First-principles data

| compound | space group | theory | remark | result |
|---|---|---|---|---|
| Fe2AlB2 | Cmmm | PBEsol+DMFT | - | γ 26.745 mJ/(mol K²) |
| As1 Bi1 Sr2 Zn1 | P2$_{1}$/m | r2SCAN+rVV10 | - | C$_{v}$(50 K) 63.5 J/(mol K); C$_{v}$(100 K) 99.5 J/(mol K); C$_{v}$(200 K) 117.0 J/(mol K); C$_{v}$(298 K) 121.0 J/(mol K); C$_{v}$(600 K) 124.0 J/(mol K); C$_{v}$(1000 K) 124.5 J/(mol K) |
| La2ZrIr4Ge3 | P-4m2 | r2SCAN | - | hull distance 6 meV atom⁻¹; E$_{coh}$ 6.29 eV per atom; density of states at the Fermi energy 0.40 per eV per atom; Sommerfeld parameter γ from the bare DOS at E$_{F}$ 9.5 mJ/(mol K²); volumetric mass density 11.59 g/cm³; formation energy with SOC -0.907 eV per atom |
| As4 Hf3 Ni1 Pd3 | Pm | r2SCAN | - | C$_{v}$(50 K) 94 J/(mol K); C$_{v}$(100 K) 189 J/(mol K); C$_{v}$(200 K) 246 J/(mol K); C$_{v}$(298 K) 262 J/(mol K); C$_{v}$(600 K) 271 J/(mol K); C$_{v}$(1000 K) 273 J/(mol K) |
| melt-quenched amorphous titanium lead oxide (Pb/(Ti+Pb) = 0.08) | - | r2SCAN+rVV10 | a learned potential made the glass | vibrational entropy S$_{vib}$ at 300 K 2.16 k_B per atom; zero-point energy 72.9 meV atom⁻¹ |
| Ge1 Hf1 Ir1 | Pnma | r2SCAN | - | hull distance 0.0 meV atom⁻¹; E$_{coh}$ 6.68 eV per atom; density of states at the Fermi energy 0.58 per eV per atom; Sommerfeld parameter γ from the bare DOS at E$_{F}$ 4.11 mJ/(mol K²); volumetric mass density 14.93 g/cm³; formation energy with SOC -0.892 eV per atom |
| As1 Sb1 Se2 Y4 | P2/m | r2SCAN+rVV10 | - | hull distance 22 meV atom⁻¹; E$_{coh}$ 5.43 eV per atom; density of states at the Fermi energy 0.36 per eV per atom; Sommerfeld parameter γ from the bare DOS at E$_{F}$ 6.80 mJ/(mol K²); volumetric mass density 5.81 g/cm³; formation energy with SOC -1.853 eV per atom |
| Br3 Ge1 Rb5 Zn1 | P2$_{1}$/m | PET-MAD, harmonic, at constant volume, on a structure that the potential relaxed and DFT didn't | - | constant-volume heat capacity C$_{V}$ at 298 K (MLIP, harmonic approximation) 246 J/(mol K) |